Calculated properties

SrGeV<sub>2</sub>O<sub>8</sub> (C2/c) (T = 600 K) was studied in DFT (r2SCAN), where its cubic anharmonic force as a percentage of the harmonic force at classical thermal displacements equals 20, its Γ<sub>4ph</sub> as a percentage of Γ<sub>total</sub> for heat-carrying phonons equals 14 and its tunnelling contribution as a percentage of thermal conductivity equals 35. lanthanum yttrium oxide (Ibca) (T = 600 K) was studied in DFT (r2SCAN), where its cubic anharmonic force as a percentage of the harmonic force at classical thermal displacements equals 21, its Γ<sub>4ph</sub> as a percentage of Γ<sub>total</sub> for heat-carrying phonons equals 6 and its tunnelling contribution as a percentage of thermal conductivity equals 22. Within DFT (r2SCAN), Na3Li3In2F12 (Ia-3d) (at 300 K) is found to have a cubic anharmonic force as a percentage of the harmonic force at classical thermal displacements of 25, a Γ<sub>4ph</sub> as a percentage of Γ<sub>total</sub> for heat-carrying phonons of 14 and a tunnelling contribution as a percentage of thermal conductivity of 60. MnGaAlSe<sub>4</sub> (I-4) (T = 300 K) was studied in r2SCAN+rVV10, where its cubic anharmonic force as a percentage of the harmonic force at classical thermal displacements equals 18, its Γ<sub>4ph</sub> as a percentage of Γ<sub>total</sub> for heat-carrying phonons equals 8 and its tunnelling contribution as a percentage of thermal conductivity equals 1. Cu<sub>2</sub>ZnHfS<sub>4</sub> (I-42m) (T = 300 K) was studied in DFT (r2SCAN), where its cubic anharmonic force as a percentage of the harmonic force at classical thermal displacements equals 21, its Γ<sub>4ph</sub> as a percentage of Γ<sub>total</sub> for heat-carrying phonons equals 22 and its tunnelling contribution as a percentage of thermal conductivity equals 3. BaMn(AsO<sub>4</sub>)<sub>2</sub> (C2/m) (T = 300 K) was studied in r2SCAN+U, where its cubic anharmonic force as a percentage of the harmonic force at classical thermal displacements equals 15, its Γ<sub>4ph</sub> as a percentage of Γ<sub>total</sub> for heat-carrying phonons equals 20 and its tunnelling contribution as a percentage of thermal conductivity equals 13. Within r2SCAN+U, schafarzikite-type NiSb<sub>2</sub>O<sub>4</sub> (T = 300 K) is found to have a cubic anharmonic force as a percentage of the harmonic force at classical thermal displacements of 16, a Γ<sub>4ph</sub> as a percentage of Γ<sub>total</sub> for heat-carrying phonons of 24 and a tunnelling contribution as a percentage of thermal conductivity of 10. Sr<sub>6</sub>YSc(BO<sub>3</sub>)<sub>6</sub> (R-3) (T = 600 K) was studied in DFT (r2SCAN), where its cubic anharmonic force as a percentage of the harmonic force at classical thermal displacements equals 19, its Γ<sub>4ph</sub> as a percentage of Γ<sub>total</sub> for heat-carrying phonons equals 23 and its tunnelling contribution as a percentage of thermal conductivity equals 50. Gd<sub>6</sub>MoO<sub>12</sub> (R-3) (T = 600 K) was studied in DFT (r2SCAN), where its cubic anharmonic force as a percentage of the harmonic force at classical thermal displacements equals 22, its Γ<sub>4ph</sub> as a percentage of Γ<sub>total</sub> for heat-carrying phonons equals 13 and its tunnelling contribution as a percentage of thermal conductivity equals 34. Within r2SCAN+U, MgMn2WO6 (P21/c) (at 300 K) is found to have a cubic anharmonic force as a percentage of the harmonic force at classical thermal displacements of 16, a Γ<sub>4ph</sub> as a percentage of Γ<sub>total</sub> for heat-carrying phonons of 21 and a tunnelling contribution as a percentage of thermal conductivity of 26. CuNi<sub>3</sub>O<sub>4</sub> (Cmmm) (T = 300 K) was studied in r2SCAN+U, where its cubic anharmonic force as a percentage of the harmonic force at classical thermal displacements equals 18, its Γ<sub>4ph</sub> as a percentage of Γ<sub>total</sub> for heat-carrying phonons equals 13 and its tunnelling contribution as a percentage of thermal conductivity equals 3. HfNH (F-43m) (T = 600 K) was studied in DFT (r2SCAN), where its cubic anharmonic force as a percentage of the harmonic force at classical thermal displacements equals 23, its Γ<sub>4ph</sub> as a percentage of Γ<sub>total</sub> for heat-carrying phonons equals 14 and its tunnelling contribution as a percentage of thermal conductivity equals 2.